Calculated properties

Crystal & Symmetry & Functional & Result & experiment \\
\hline
Li$_2$SnS$_3$ & Imm2 & DFT (r2SCAN) & unit cell dimension a 3.910 Å; cell length b 11.94 Å; c lattice constant 5.664 Å; ρ 2.873 g/cm3; mean nearest-neighbour distance 2.387 Å & Li2SnS3 (monoclinic, C2/c): density = 3.507 g/cm³ (X-ray density) \\
Nb3FeCu & Fmmm & DFT (r2SCAN) & unit cell dimension a 5.269 Å; cell length b 8.504 Å; c lattice constant 14.20 Å; ρ 8.314 g/cm3; mean nearest-neighbour distance 2.455 Å; distance from niobium to the closest atom in its first coordination shell 2.477 Å & - \\
WNi$_3$ & Pm$\bar{3}$n & DFT (r2SCAN) & unit cell dimension a 4.549 Å; ρ 12.70 g/cm3; mean nearest-neighbour distance 2.342 Å & - \\
KAcSeTe & R3m & DFT (r2SCAN) & unit cell dimension a 4.706 Å; c lattice constant 23.82 Å; ρ 5.154 g/cm3; mean nearest-neighbour distance 3.276 Å & - \\